Simulation summary

r2SCAN+rVV10 run on Np2AcRb3S6 (space group C2/m, #12) finished: hole effective mass along the a axis = 1.3 m0, mh* (∥ b) = 1.3 m0, hole effective mass perpendicular to the ab plane = 15 m0
r2SCAN+U run on Cr2Ti2O7 (space group C2/m) finished: mh* (∥ b) = 1.5 m0, hole effective mass at 4° from the a axis = 3.8 m0, effective hole mass along a direction tilted 4° from the normal to the a–b plane = 25 m0
r²SCAN run on RuRbTeO6 (space group P312, #149) finished: in-plane (ab) hole effective mass = 8.3 m0
r²SCAN run on Li4SiO4 (space group Cmcm) finished: hole mass parallel to the c-axis = 2.3 m0, hole effective mass along the a axis = 7.3 m0, mh* (∥ b) = 11 m0
r2SCAN+rVV10 run on HgLi3Na3Br8 (space group R-3m, #166) finished: in-plane (ab) hole effective mass = 1.7 m0, hole mass parallel to the c-axis = 2.8 m0
r2SCAN+rVV10 run on AlYSrSe4 (space group P21/m, #11) finished: mh* (∥ b) = 0.26 m0, effective hole mass along a direction tilted 11° from the normal to the a–b plane = 2.4 m0, hole effective mass at 11° from the a axis = 3.1 m0
r²SCAN run on AgP4N7 (space group Pmn21, #31) finished: hole effective mass along the a axis = 3.3 m0, hole mass parallel to the c-axis = 4.2 m0, mh* (∥ b) = 6.0 m0
r²SCAN run on Li2Mg2(SO4)3 (space group Pbcn) finished: mh* (∥ b) = 2.7 m0, hole effective mass along the a axis = 3.5 m0, hole mass parallel to the c-axis = 12 m0
r2SCAN+rVV10 run on UCa2Na2S6 (space group C2/m, #12) finished: effective hole mass 8° away from the [101] direction = 1.7 m0, mh* (∥ b) = 2.5 m0, effective hole mass 9° away from the [10−1] direction = 8.5 m0
r2SCAN+rVV10 run on Th(SO4)(TeO3) (space group P21/c) finished: hole effective mass at 8° from the a axis = 6.2 m0, mh* (∥ b) = 8.5 m0, effective hole mass along a direction tilted 8° from the normal to the a–b plane = 12 m0
r2SCAN+U+rVV10 run on Co2KCs3Cl8 (space group P-3m1, #164) finished: in-plane (ab) hole effective mass = 35 m0
r2SCAN+rVV10 run on NaClF6 (space group C2/m, #12) finished: effective hole mass 20° away from the [101] direction = 1.6 m0, mh* (∥ b) = 2.3 m0, effective hole mass 11° away from the [10−1] direction = 15 m0
r²SCAN run on Nb3NpCs2O12 (space group R-3m, #166) finished: in-plane (ab) hole effective mass = 2.9 m0, hole mass parallel to the c-axis = 2.8 m0
r2SCAN+rVV10 run on CuNi(CN)4 (space group Cmcm) finished: hole mass parallel to the c-axis = 2.0 m0
r2SCAN+rVV10 run on C16H20O3S (space group Cc, #9) finished: hole effective mass along the a axis = 1.9 m0
r²SCAN run on ThCe2O6 (space group Immm, #71) finished: mh* (∥ b) = 1.3 m0, hole effective mass along the a axis = 1.5 m0, hole mass parallel to the c-axis = 2.3 m0